Formula, Symmetry, Theory, Result
CsClF6, R-3, DFT-HSE06, calculated direct band gap 4.757 eV; median optical transition energy E_med 8.967 eV
C9H10N2S2, P-1, r²SCAN+SOC, valence-band spin splitting 0.00 meV; VB spin-splitting coefficient α 0.00 eV Å; energy separation of the spin-split conduction bands 0.00 meV; conduction-band spin-splitting coefficient α 0.00 eV Å